Calculated properties

At the r2SCAN+rVV10 level, melt-quenched amorphous Zr-Si-O (cation ratio Zr:Si = 51:49) (remark: a learned potential made the glass) shows an average Born effective charge of O of -2.10 e, an average Born effective charge of Si of 3.54 e and an average Born effective charge of Zr of 4.82 e.